[HSE06 hybrid DFT] NbY4N5 (I4, No. 79), (110) slab, film thickness 5.3 Å: calculated band gap = 0.0 eV
[r2SCAN meta-GGA] Zn2AuPt (P4/mmm, No. 123): nearest neighbours (Pt–Zn) = 2.65 Å, nearest neighbours (Au–Zn) = 2.79 Å
[r2SCAN meta-GGA] Heusler InPd2Lu: highest mode slope = 2.9 cm-1/GPa, highest mode Gruneisen parameter = 2.60, least Gruneisen parameter of modes from 50 cm-1 = 2.0, bulk modulus = 123 GPa
[r²SCAN with HSE06 band edges] MoTi/amorphous HfO2 interface (remark: a learned potential made the glass; doubtful): hole barrier = 4.183 eV
[r²SCAN+rVV10] NpCuTl2Cl8 (P2/m, No. 10): sizes of spin moments (with spin-orbit coupling, Cu) = 0.57 μB, sizes of spin moments (with spin-orbit coupling, Np) = 2.70 μB
[r2SCAN meta-GGA] CuPt6Ni (P4/mmm, No. 123): mean Bader basin volume (Ni) = 9.8 Å³, mean Bader basin volume (Pt) = 15.9 Å³, mean Bader basin volume (Cu) = 9.9 Å³
[RPA, on RPBE's structures] Ti8C7N (Fm-3m, No. 225), (100) slab, sites: 1: adsorption energy of H in the RPA = -0.25 eV, adsorption energy of N in the RPA = 0.34 eV, adsorption energy of H less that of N in the RPA = -0.59 eV
[an optimally tuned hybrid with spin-orbit coupling] chalcopyrite GaLiTe2: calculated band gap = 2.7 eV; vs expt.: band gap = 2.31 eV (chalcopyrite)
[r²SCAN+rVV10] C15H13F (Cc, No. 9): elastic constant (C11) = 17.9 GPa, elastic constant (C12) = 10.6 GPa, elastic constant (C13) = 7.8 GPa, elastic constant (C22) = 19.1 GPa, elastic constant (C23) = 9.4 GPa, elastic constant (C33) = 13.3 GPa
[r2SCAN meta-GGA] Zr2S (Pnnm, No. 58): bulk modulus = 136 GPa
[r²SCAN+rVV10] I41/amd ScVO4(101)/P-4m2 HgCdTe2(100) [zincblende (110)]: work of separation = 0.341 J/m², shortest distance across = 2.45 Å, interface dipole = -0.453 eV
[r2SCAN meta-GGA] Li2BH6N (R-3, No. 148): rms displacement along one axis at 298 K (Li) = 0.166 Å, rms displacement along one axis at 298 K (B) = 0.157 Å, rms displacement along one axis at 298 K (N) = 0.154 Å, rms displacement along one axis at 298 K (H) = 0.240 Å
[r²SCAN+rVV10] CaSn4Se6 (P1): hole mass (at 11° from a) = 0.22 m_e, hole mass (at 9° from b) = 0.78 m_e, hole mass (at 9° from the normal to the ab plane) = 1.8 m_e
[r²SCAN+U] AlMnFrF6 (Imma, No. 74) (remark: has imaginary modes; without LO-TO splitting): top optical phonon = 618 cm-1
[r2SCAN meta-GGA] Zr3O3N2 (Cm, No. 8), temperature: 300 K: lattice thermal conductivity (a) = 8.7 W/(m K), lattice thermal conductivity (b) = 12 W/(m K), lattice thermal conductivity (c) = 12 W/(m K)
[DD-RSH-CAM] Ga2CuAsS2 (I-4m2, No. 119), silicon-on-gallium substitution (Si_Ga): transition level above valence band (+1/0) = 1.44 eV, transition level below conduction band (+1/0) = 0.05 eV